Simulation summary

With GGA-PBEsol, we obtain for Ti2WPd [#225] a cell volume V (16 atoms) of 242.2 Å³ and a volume per atom of 15.14 Å³.
With PBEsol+U, we obtain for RbLiGeF6 [#149] a volume of the unit cell (9 atoms) of 139.9 Å³.
With r²SCAN+U, we obtain for Ca2FeTa2O8 [#15] a volume of the unit cell (Z = 4) of 647.9 Å³.
With r²SCAN, we obtain for Rb2Pu3O8(SeO3)2 [#2] a unit cell volume (21 atoms) of 376.9 Å³.
Calculations on Sc3MgCo2 [#123] with r²SCAN yield a cell volume V (6 atoms) of 110.2 Å³ and a volume per atom of 18.37 Å³.
With r²SCAN+rVV10, we obtain for CuPdTi2Se4 [C2/m] a cell volume (16 atoms) of 285.1 Å³ and a volume per atom of 17.82 Å³.
With rev-vdW-DF2, we obtain for TaSn3S2Se6 [#10] a unit cell volume of 300.3 Å³ and a number of atoms in the cell of 12.
With r²SCAN, we obtain for Mo2B [#87] a volume of the unit cell (Z = 4) of 145.9 Å³.